Computed values

Compound; Symmetry; Theory; Cell volume V (Z = 2) [Å³]; Volume per atom [Å³]
Nb2WGe2; P4/mbm; HISS+SOC; 158.3; 15.83